DFT results

r2SCAN meta-GGA run on K₂O₄W in #139 finished: conventional cell volume (Z = 2) = 206.6 Å³
r2SCAN meta-GGA run on Fe₄Ge₇Sc₄ in #139 finished: conventional cell volume = 942.6 Å³, number of formula units Z = 4, volume per atom = 15.71 Å³
r2SCAN meta-GGA run on Dy₂SeSn in #141 finished: conventional cell volume = 431.5 Å³, number of atoms in the cell = 16
r2SCAN+rVV10 run on C₁₀H₈AgN₂O₁₀V₄ in #2 finished: conventional cell volume = 764.4 Å³, number of formula units Z = 2
DFT-LDA run on CdMgS₃Zn in #8 finished: conventional cell volume (Z = 2) = 257.1 Å³, volume per atom = 21.42 Å³
DFT (PBEsol) run on AlGa₄ in #12 finished: conventional cell volume = 173.4 Å³, number of atoms in the cell = 10, volume per atom = 17.34 Å³
HSEsol run on NZn₂ in #58 finished: conventional cell volume (6 atoms) = 71.93 Å³, volume per atom = 11.99 Å³
r2SCAN meta-GGA run on CaGa₂H₂Yb₂ in #139 finished: conventional cell volume (14 atoms) = 257.3 Å³
DFT (PBEsol) run on Cu₂IrMg₆ in #164 finished: conventional cell volume = 152.3 Å³, number of atoms in the cell = 9
SCAN+rVV10 run on CsZnInF6 in P312 finished: conventional cell volume (9 atoms) = 167.9 Å³
DFT (PBEsol) run on As₂BaGeO₈ in #12 finished: conventional cell volume (Z = 2) = 335.4 Å³, volume per atom = 13.97 Å³
r2SCAN meta-GGA run on GaMo3O6 in R-3m finished: conventional cell volume (hexagonal axes, 30 atoms) = 387.0 Å³, volume per atom = 12.90 Å³
r2SCAN+rVV10 run on I₂Nb₂STe in #44 finished: conventional cell volume (24 atoms) = 648.7 Å³
r2SCAN+rVV10 run on CuPt-ordered GaInSb₂ finished: conventional cell volume (hexagonal axes) = 378.7 Å³, number of formula units Z = 3
DFT (PBE) run on BiNb2AsS4 in P-3m1 finished: conventional cell volume = 166.2 Å³, number of atoms in the cell = 8
r2SCAN meta-GGA run on GdNbO₃ in #4 finished: conventional cell volume = 259.8 Å³, number of atoms in the cell = 20